Computed values

According to r²SCAN, Al3Ta2C4 (P63/mmc) has a unit cell volume of 200.5 Å³ and a number of atoms in the cell of 18.
At the r²SCAN level, CrPd2Se2 (Ibam) shows a unit-cell volume of 340.8 Å³, a number of formula units Z of 4 and a volume per atom of 17.04 Å³.
At the PBE+D3(BJ) level, Sb2Sc2Se3Te3 (Pm) shows a unit cell volume of 507.1 Å³ and a number of formula units Z of 2.
At the PBE+D3(BJ) level, ZrSe2 (zirconium diselenide) (P-3m1) shows a cell volume V (Z = 1) of 72.95 Å³.
According to PET-MAD-S 1.6 (machine-learned potential), CuZr4Sc (P4/mmm) has a unit cell volume (6 atoms) of 130.1 Å³.
According to r²SCAN, PdSr2Ge (Amm2) has a unit cell volume (8 atoms) of 232.0 Å³.
At the r²SCAN level, TcFe2ZnO6 (R3) shows a volume of the conventional unit cell (hexagonal axes) of 311.1 Å³ and a number of atoms in the cell of 30.
According to HISS, Rb3LuCl6 (R-3) has a unit cell volume (hexagonal axes) of 1050 Å³ and a number of atoms in the cell of 30.
At the rVV10 level, ZrWSe4 (P3m1) shows a cell volume V (6 atoms) of 142.8 Å³.
At the r2SCAN+rVV10 level, Bi4Pt3La3 (I-43d) shows a volume of the conventional unit cell (Z = 4) of 1052 Å³.
According to LDA, Pd3ZrSr2Sb4 (P-4m2) has a unit cell volume of 235.4 Å³ and a number of atoms in the cell of 10.
According to r²SCAN, NbTi3RbO9 (Pmn21) has a cell volume V of 364.6 Å³, a number of atoms in the cell of 28 and a volume per atom of 13.02 Å³.
According to PET-MAD-S 1.6 (machine-learned potential), Sr2CsAsI2 (P-6m2) has a volume of the conventional unit cell of 245.0 Å³, a number of atoms in the cell of 6 and a volume per atom of 40.83 Å³.
According to r2SCANh, TaLiRb2O4 (Cmc21) has a unit cell volume (Z = 4) of 590.1 Å³.
According to HSE06+D3, SbOBr (antimony oxybromide) (P4/nmm) has a unit cell volume of 121.5 Å³ and a number of atoms in the cell of 6.
According to r²SCAN, Li3Rh2Zn4 (P-3m1) has a cell volume V of 120.5 Å³ and a number of formula units Z of 1.
According to r2SCAN+rVV10, Ge2As2Te5 (P-3m1) has a conventional cell volume (Z = 1) of 245.6 Å³.
According to PBEsol, In4CdSb4Se (R3m) has a cell volume (hexagonal axes) of 1004 Å³ and a number of formula units Z of 3.
According to rVV10, W3Se2Te4 (P-6m2) has a unit-cell volume (Z = 1) of 229.0 Å³.
At the rev-vdW-DF2 level, AlTlHgSeTe3 (P1) shows a cell volume V of 233.1 Å³ and a number of atoms in the cell of 7.
At the r²SCAN level, Ca2SrN2 (C2/c) shows a unit cell volume (Z = 4) of 388.0 Å³ and a volume per atom of 19.40 Å³.
According to PET-OMAD-S (machine-learned potential), Ru2GaP (P21) has a cell volume of 107.9 Å³ and a number of formula units Z of 2.
According to r²SCAN, AlMnTa6 (Pm-3) has a cell volume (Z = 1) of 137.0 Å³ and a volume per atom of 17.13 Å³.
According to rev-vdW-DF2, PbSn5O8 (P-1) has a unit-cell volume of 243.7 Å³ and a number of atoms in the cell of 14.
At the PBE level, Ti3WSi8 (Cm) shows a conventional cell volume of 342.4 Å³ and a number of atoms in the cell of 24.
At the PBEsol level, Cs2Cu2Cl3Br3 (Cm) shows a conventional cell volume of 560.6 Å³ and a number of formula units Z of 2.
According to PET-OMat-S (machine-learned potential), Ca2SiS4 (Ama2) has a cell volume (Z = 4) of 647.8 Å³.
According to r2SCAN+D3(BJ)-ATM, ZnBaBO3F (P-6) has a unit-cell volume (7 atoms) of 94.53 Å³.
At the r²SCAN level, Pt3Pd4Mg2 (C2/m) shows a volume of the unit cell of 274.3 Å³ and a number of formula units Z of 2.
According to r²SCAN, wurtzite-derived MoZn3N4 has a cell volume of 193.6 Å³ and a number of atoms in the cell of 16.
According to AM05, AlW2V3 (P4/mmm) has a unit-cell volume of 84.91 Å³ and a number of atoms in the cell of 6.
According to PET-OMat-S (machine-learned potential), AlAu (P-6m2) has a unit-cell volume (2 atoms) of 38.09 Å³.